Simulation summary

AgAl₂Cu (space group P4/mmm) by PBE → lowest optical phonon at the zone centre (negative if imaginary) 59.06 cm⁻¹
InAuCuSb (space group P3m1) by PBEsol (remark: without LO-TO splitting) → top optical phonon 208 cm⁻¹
AlB2-type B₂Sc by r2SCAN → resistivity times mean free path, ρλ (in the basal plane) 9.986 10⁻¹⁶ Ω m², resistivity times mean free path, ρλ (along c) 12.19 10⁻¹⁶ Ω m²
B₂InN₂P (space group Cm) by rVV10 → lowest optical phonon at the zone centre (negative if imaginary) -84.98 cm⁻¹
NbGa3 (space group I4/mmm), on the lattice of NbAl3 by PBEsol → resistivity from phonons at 300 K (in the basal plane) 24.30 μΩ cm, resistivity from phonons at 300 K (along c) 25.65 μΩ cm, electron-phonon coupling constant λ 0.114, electrons' mean free path at 300 K 24.04 nm
PoSnTi (space group P4/nmm) by r2SCAN+rVV10 → energy of formation -0.33 eV per atom
AlMoTiW (space group F4̄3m) by r2SCAN → lowest optical phonon at the zone centre (negative if imaginary) 134.1 cm⁻¹
Br₄Cd₃Cl₂ (space group P1̄), isolated sheet, 2-layer-thick film by PET-OMat-S+D3(BJ) (machine-learned potential) → cleavage energy 0.20 J/m²
BHf₃N (space group R3̄m) by r2SCAN → energy of formation -1.13 eV per atom
B₄HfMn (space group Pbam) by r2SCAN → density 8.74 g/cm³, energy above competing phases 32 meV/atom, cohesive energy 6.40 eV/atom, states at Fermi level 0.23 per eV per atom
zinc-blende AlP (space group F-43m), +2% uniaxial strain along [111] by PBEsol → lattice constant a 5.490 Å, density 2.327 g/cm³, mean distance to the nearest neighbour 2.372 Å, shortest distance from Al to its first shell of neighbours 2.372 Å, longest distance from Al to its first shell of neighbours 2.393 Å, mean transverse strain -0.420 % [expt.: unstrained AlP (cubic, F-43m): density 2.4 g/cm³ (300 K); unstrained AlP (sphalerite, F-43m): a = 5.451 Å (298 K)]
α-Ti, at 3 GPa by MEAM (force field) → lowest optical phonon at the zone centre (negative if imaginary) 173.6 cm⁻¹